LDA run on FeCoGe4 (Cmmm) finished: magnetic moment per atom = 0.0 μB/atom
r²SCAN+rVV10 run on La2Pd2S5 (Cmcm) finished: crystal density = 5.41 g/cm^3, decomposition energy (negative if stable) = 41 meV/atom, cohesive energy per atom = 5.22 eV/atom
PBEsol run on TiCo4Ag3 (I4/mmm) (remark: doubtful) finished: magnetic moment per atom = 0.6 μB/atom
LDA run on NiAs-type AlAs (P63/mmc) finished: E_form = -0.3 eV/atom [expt.: AlAs (F-43m): formation enthalpy = -27.8 kcal/mol (298 K)]